{"formula": "Mn2GeBr6", "sg": "C2/m", "xc": "r²SCAN+SOC", "remark": "another spin order may be lower", "magnetic moment per formula unit [μB]": 10.00}
{"formula": "KFeO2", "sg": "Cmcm", "xc": "r²SCAN+U", "total magnetic moment [μB per formula unit]": 0.00}